crystal	space group	system	expt.	functional	remark	result
NaV3(SO4)2(OH)6	R-3m	-	-	r2SCAN + spin-orbit coupling	-	μ₀M_spin 0.27 T
V<sub>5</sub>C<sub>2</sub>	C2/c, No. 15	-	-	r2SCAN	-	mass per unit volume 6.25 g/cm³; formation energy with respect to competing phases 42 meV per atom; cohesive energy (E<sub>coh</sub>) 5.96 eV per atom; total DOS at the Fermi energy 0.39 per eV per atom
chalcopyrite zinc silicon arsenide	-	at 300 K	-	r2SCAN	-	median heat-carrier MFP 260 nm; median phonon group velocity (heat-carrying modes) 2.8 km/s; median τ of heat-carrying phonons 75 ps
ZnN<sub>2</sub>	C2/m, No. 12	-	-	RPA@r2SCAN	-	ΔH<sub>f</sub> 0.32 eV per atom
Mo<sub>0.25</sub>W<sub>0.75</sub>Te<sub>2</sub>/MoSe<sub>2</sub> bilayer	-	-	-	r2SCAN+rVV10 with HSE06 band edges	this method failed a lab check: barrier for holes	E<sub>v</sub>(MoSe<sub>2</sub>) - E<sub>v</sub>(Mo<sub>0.25</sub>W<sub>0.75</sub>Te<sub>2</sub>) -0.727 eV
RbCr<sub>3</sub>Se<sub>3</sub>	P6<sub>3</sub>/m, No. 176	-	-	r2SCAN	-	electric field gradient V<sub>zz</sub> at Rb 2.29 ×10²¹ V/m²; electric field gradient asymmetry η at the rubidium nucleus 0.00; Rb quadrupolar coupling constant C<sub>Q</sub> (absolute value) 7.38 MHz; position of the highest-frequency peak in the rubidium NQR spectrum 3.69 MHz; electric field gradient V<sub>zz</sub> at Cr 2.78 ×10²¹ V/m²; electric field gradient asymmetry η at the chromium nucleus 0.84
gamma-tellurium dioxide	-	-	TeO2 (amorphous): optical gap 3.44 eV	HISS	-	calculated energy gap 4.85 eV
Ba<sub>6</sub>Sc<sub>2</sub>Ga<sub>4</sub>O<sub>15</sub>	P2/c, No. 13	-	-	r2SCAN	-	mean atoms-in-molecules (AIM) basin volume for Ba 23.2 Å3; mean atoms-in-molecules (AIM) basin volume for Sc 8.5 Å3; mean atoms-in-molecules (AIM) basin volume for Ga 9.0 Å3; mean atoms-in-molecules (AIM) basin volume for O 15.0 Å3
SrCoSi	P4/nmm, No. 129	double counting: fixed, bands: pbesol, kelvin: 600	-	PBEsol+DMFT at 600 K with a fixed double counting, paramagnetic	-	DMFT gap in the paramagnetic phase 0.0 eV; m*/m<sub>DFT</sub> from DMFT 1.12; γ<sub>DMFT</sub> per f.u. 4.1 mJ/(mol K²); maximum single-axis long-lived local moment of the paramagnetic phase from DMFT 0.09 μB; largest unscreened (instantaneous) local moment along one axis within DMFT 1.34 μB
AgCu2PS4	I-42m	Cu on Ag's site, in the growth that favours it most	-	r2SCAN with HSE06 band edges	-	defect formation energy E^f for a mid-gap Fermi level 0.21 eV
Pb<sub>5</sub>Zr<sub>2</sub>Ti<sub>3</sub>O<sub>15</sub> (PZT 40/60)	Pmm2, No. 25	-	-	r2SCAN	-	mean atoms-in-molecules (AIM) basin volume for Pb 20.4 Å3; mean atoms-in-molecules (AIM) basin volume for Zr 10.1 Å3; mean atoms-in-molecules (AIM) basin volume for Ti 7.3 Å3; mean atoms-in-molecules (AIM) basin volume for O 13.2 Å3
K<sub>2</sub>Cu<sub>2</sub>PuSe<sub>4</sub>	C2/m, No. 12	-	-	r2SCAN+rVV10	-	occupied Pu 5f band center relative to the valence band maximum -1.47 eV; Se 4p orbital occupancy per atom 4.8; occupied Se 4p band center relative to the valence band maximum -2.87 eV